First-principles data

Within hybrid DFT (HSE06), Ac(CN2)I (P21/m) is found to have a calculated least direct gap of 3.77 eV, a calculated band gap with spin-orbit coupling of 3.52 eV and a calculated least direct gap with spin-orbit coupling of 3.52 eV.
ScCo4Sn2Ge4 (I-42m) was studied in r2SCAN+rVV10, where its density of states within about 0.4 eV of the Fermi level equals 0.484 states/eV per atom.
Sc2SiSb (Cmcm) was studied in DFT (r2SCAN), where its mean Bader charge (Sc) equals 1.51 e, its mean Bader charge (Si) equals -1.43 e and its mean Bader charge (Sb) equals -1.59 e.
YZn(100) (Pm-3m)/MoSi2(001) (I4/mmm) was studied in r2SCAN+rVV10, where its work of separation equals 3.61 J/m², its shortest distance across equals 2.76 Å and its contact potential equals -1.44 eV.
Na2InGaSe4 (I-4) was studied in hybrid DFT (HSE06), where its calculated smallest direct gap equals 2.592 eV.
amorphous Ni67Zr33 was studied in DFT (r2SCAN) (remark: a learned potential made the glass; some cells are partly ordered; this method failed its lab check), where its total thermal conductivity (600 K) equals 9.56 W/(m K).
HgI2 on Mo0.75W0.25S2 was studied in r2SCAN+rVV10 with HSE06 band edges (remark: this method failed a lab check: barrier for holes), where its hole barrier from the lower sheet into the upper equals 0.296 eV.
Within r2SCAN+SOC, Ca2Mn2C2N (C2/m) is found to have an orbital moments (spins along [0.60 0 1], Mn) of -0.003 μB.